Simulation summary

r²SCAN gives Mg2Ag2Au3 (C2/m) an energy above the hull (EAH) of 52 meV per atom, a crystal binding energy relative to isolated atoms of 3.11 eV atom⁻¹, an electronic density of states at the Fermi level N(EF) of 0.24 per eV per atom, a bare linear specific-heat coefficient γb of 3.92 mJ/(mol K²), a theoretical density of 11.61 g/cm³ and a spin-orbit-corrected formation energy per atom of -0.335 eV atom⁻¹.
r²SCAN predicts that Pd5Bi2Se2 (palladium bismuth selenide) (C2/m) has an energy above the hull (EAH) of 82 meV per atom, a crystal binding energy relative to isolated atoms of 3.60 eV atom⁻¹, an electronic density of states at the Fermi level N(EF) of 0.39 per eV per atom, a bare linear specific-heat coefficient γb of 8.19 mJ/(mol K²), a theoretical density of 9.09 g/cm³ and a spin-orbit-corrected formation energy per atom of -0.219 eV atom⁻¹.
r²SCAN predicts that anti-ThCr2Si2-type Gd2BiO2 has an energy above the hull (EAH) of 0.0 meV per atom, a crystal binding energy relative to isolated atoms of 6.07 eV atom⁻¹, an electronic density of states at the Fermi level N(EF) of 0.13 per eV per atom, a bare linear specific-heat coefficient γb of 1.50 mJ/(mol K²), a theoretical density of 8.85 g/cm³ and a spin-orbit-corrected formation energy per atom of -2.866 eV atom⁻¹.
r²SCAN gives La2MgZn4Ge3 (lanthanum magnesium zinc germanide) (P-4m2) an energy above the hull (EAH) of 70 meV per atom, a crystal binding energy relative to isolated atoms of 3.21 eV atom⁻¹, an electronic density of states at the Fermi level N(EF) of 0.25 per eV per atom, a bare linear specific-heat coefficient γb of 6.0 mJ/(mol K²) and a theoretical density of 6.49 g/cm³.
When Rh2Ge (Pnma) is measured, the density is 11.4 g/cm³ (experimental, not X-ray). r²SCAN gives Rh2Ge (Pnma) an energy above the hull (EAH) of 0.0 meV per atom, a crystal binding energy relative to isolated atoms of 5.39 eV atom⁻¹, an electronic density of states at the Fermi level N(EF) of 0.79 per eV per atom, a bare linear specific-heat coefficient γb of 5.61 mJ/(mol K²) and a theoretical density of 11.08 g/cm³.
r²SCAN predicts that Ca2ZrNbN4 (calcium zirconium niobium nitride) (P2/m) has an energy above the hull (EAH) of 15 meV per atom, a crystal binding energy relative to isolated atoms of 6.00 eV atom⁻¹, an electronic density of states at the Fermi level N(EF) of 0.22 per eV per atom, a bare linear specific-heat coefficient γb of 4.16 mJ/(mol K²) and a theoretical density of 5.26 g/cm³.
r²SCAN predicts that intermetallic SrAg3In3 (Pmmn) has an energy above the hull (EAH) of 12 meV per atom, a crystal binding energy relative to isolated atoms of 2.80 eV atom⁻¹, an electronic density of states at the Fermi level N(EF) of 0.32 per eV per atom, a bare linear specific-heat coefficient γb of 5.32 mJ/(mol K²) and a theoretical density of 7.54 g/cm³.
r2SCAN+rVV10 predicts that Bi2Sn5S8 (bismuth tin sulfide) (P-3m1) has an energy above the hull (EAH) of 72 meV per atom, a crystal binding energy relative to isolated atoms of 3.56 eV atom⁻¹, an electronic density of states at the Fermi level N(EF) of 0.01 per eV per atom, a bare linear specific-heat coefficient γb of 0.3 mJ/(mol K²), a theoretical density of 5.65 g/cm³ and a spin-orbit-corrected formation energy per atom of -0.381 eV atom⁻¹.
r2SCAN+rVV10 predicts that Na2LiFeN2 (Ibam) has an energy above the hull (EAH) of 53 meV per atom, a crystal binding energy relative to isolated atoms of 3.32 eV atom⁻¹, an electronic density of states at the Fermi level N(EF) of 0.31 per eV per atom, a bare linear specific-heat coefficient γb of 4.38 mJ/(mol K²) and a theoretical density of 2.40 g/cm³.
r²SCAN gives intermetallic CaAuIn5 (P4/mmm) an energy above the hull (EAH) of 41 meV per atom, a crystal binding energy relative to isolated atoms of 2.85 eV atom⁻¹, an electronic density of states at the Fermi level N(EF) of 0.41 per eV per atom, a bare linear specific-heat coefficient γb of 6.79 mJ/(mol K²), a theoretical density of 7.73 g/cm³ and a spin-orbit-corrected formation energy per atom of -0.356 eV atom⁻¹.
r2SCAN+rVV10 gives SbTe5 (P2/m) an energy above the hull (EAH) of 67 meV per atom, a crystal binding energy relative to isolated atoms of 2.54 eV atom⁻¹, an electronic density of states at the Fermi level N(EF) of 0.46 per eV per atom, a bare linear specific-heat coefficient γb of 6.54 mJ/(mol K²), a theoretical density of 6.64 g/cm³ and a spin-orbit-corrected formation energy per atom of 0.015 eV atom⁻¹.
r2SCAN+rVV10 predicts that Sn3Sb4 (tin antimonide) (R-3m) has an energy above the hull (EAH) of 19 meV per atom, a crystal binding energy relative to isolated atoms of 3.08 eV atom⁻¹, an electronic density of states at the Fermi level N(EF) of 0.33 per eV per atom, a bare linear specific-heat coefficient γb of 5.46 mJ/(mol K²), a theoretical density of 6.85 g/cm³ and a spin-orbit-corrected formation energy per atom of 0.009 eV atom⁻¹.
r²SCAN predicts that Sr2Ni5B4 (strontium nickel boride) (C2/m) has an energy above the hull (EAH) of 84 meV per atom, a crystal binding energy relative to isolated atoms of 4.98 eV atom⁻¹, an electronic density of states at the Fermi level N(EF) of 0.38 per eV per atom, a bare linear specific-heat coefficient γb of 10.0 mJ/(mol K²) and a theoretical density of 6.09 g/cm³.
r²SCAN predicts that Sr2RhPdH6 (strontium rhodium palladium hydride) (I4/mmm) has an energy above the hull (EAH) of 0.0 meV per atom, a crystal binding energy relative to isolated atoms of 3.35 eV atom⁻¹, an electronic density of states at the Fermi level N(EF) of 0.14 per eV per atom, a bare linear specific-heat coefficient γb of 3.2 mJ/(mol K²) and a theoretical density of 5.86 g/cm³.
r²SCAN predicts that Ba2Au6AlSi (barium gold aluminum silicide) (Immm) has an energy above the hull (EAH) of 72 meV per atom, a crystal binding energy relative to isolated atoms of 3.88 eV atom⁻¹, an electronic density of states at the Fermi level N(EF) of 0.30 per eV per atom, a bare linear specific-heat coefficient γb of 7.0 mJ/(mol K²), a theoretical density of 10.24 g/cm³ and a spin-orbit-corrected formation energy per atom of -0.581 eV atom⁻¹.
r²SCAN predicts that HfB12 (hafnium boride) (Fm-3m) has an energy above the hull (EAH) of 52 meV per atom, a crystal binding energy relative to isolated atoms of 6.40 eV atom⁻¹, an electronic density of states at the Fermi level N(EF) of 0.10 per eV per atom, a bare linear specific-heat coefficient γb of 2.9 mJ/(mol K²), a theoretical density of 5.11 g/cm³ and a spin-orbit-corrected formation energy per atom of -0.193 eV atom⁻¹.
r²SCAN gives Sc2Mg3Al2 (Cmmm) an energy above the hull (EAH) of 27 meV per atom, a crystal binding energy relative to isolated atoms of 3.16 eV atom⁻¹, an electronic density of states at the Fermi level N(EF) of 0.47 per eV per atom, a bare linear specific-heat coefficient γb of 7.70 mJ/(mol K²) and a theoretical density of 2.44 g/cm³.
r²SCAN gives ScCuGa2 (Cmcm) an energy above the hull (EAH) of 0.0 meV per atom, a crystal binding energy relative to isolated atoms of 3.92 eV atom⁻¹, an electronic density of states at the Fermi level N(EF) of 0.38 per eV per atom, a bare linear specific-heat coefficient γb of 3.56 mJ/(mol K²) and a theoretical density of 6.49 g/cm³.
r²SCAN gives Nb3Fe8Al (R3m) an energy above the hull (EAH) of 29 meV per atom, a crystal binding energy relative to isolated atoms of 5.10 eV atom⁻¹, an electronic density of states at the Fermi level N(EF) of 0.74 per eV per atom, a bare linear specific-heat coefficient γb of 20.9 mJ/(mol K²) and a theoretical density of 7.82 g/cm³.
r2SCAN+rVV10 gives Ta3Te4S2 (C2/m) an energy above the hull (EAH) of 37 meV per atom, a crystal binding energy relative to isolated atoms of 5.25 eV atom⁻¹, an electronic density of states at the Fermi level N(EF) of 0.32 per eV per atom, a bare linear specific-heat coefficient γb of 6.75 mJ/(mol K²), a theoretical density of 8.22 g/cm³ and a spin-orbit-corrected formation energy per atom of -0.671 eV atom⁻¹.
r²SCAN predicts that intermetallic Ba4Ir2Ga3 (C2/m) has an energy above the hull (EAH) of 55 meV per atom, a crystal binding energy relative to isolated atoms of 3.88 eV atom⁻¹, an electronic density of states at the Fermi level N(EF) of 0.52 per eV per atom, a bare linear specific-heat coefficient γb of 11.07 mJ/(mol K²), a theoretical density of 7.17 g/cm³ and a spin-orbit-corrected formation energy per atom of -0.438 eV atom⁻¹.
r²SCAN gives Sc2Ni2Rh4P (scandium nickel rhodium phosphide) (I4/mmm) an energy above the hull (EAH) of 0.0 meV per atom, a crystal binding energy relative to isolated atoms of 5.52 eV atom⁻¹, an electronic density of states at the Fermi level N(EF) of 0.63 per eV per atom, a bare linear specific-heat coefficient γb of 13.32 mJ/(mol K²) and a theoretical density of 8.32 g/cm³.
r²SCAN predicts that intermetallic ScMgIrZn (F-43m) has an energy above the hull (EAH) of 82 meV per atom, a crystal binding energy relative to isolated atoms of 4.14 eV atom⁻¹, an electronic density of states at the Fermi level N(EF) of 0.52 per eV per atom, a bare linear specific-heat coefficient γb of 4.96 mJ/(mol K²), a theoretical density of 8.25 g/cm³ and a spin-orbit-corrected formation energy per atom of -0.542 eV atom⁻¹.
r²SCAN gives intermetallic CaAg2Zn4 (I4/mmm) an energy above the hull (EAH) of 41 meV per atom, a crystal binding energy relative to isolated atoms of 2.14 eV atom⁻¹, an electronic density of states at the Fermi level N(EF) of 0.30 per eV per atom, a bare linear specific-heat coefficient γb of 4.90 mJ/(mol K²) and a theoretical density of 7.06 g/cm³.